amorphous GaGeSe (atomic ratio Ga:Ge:Se = 22:15:63) | r²SCAN+rVV10 (remark: a learned potential made the glass) | electronic dielectric constant: 6.64 | static dielectric constant: 10.3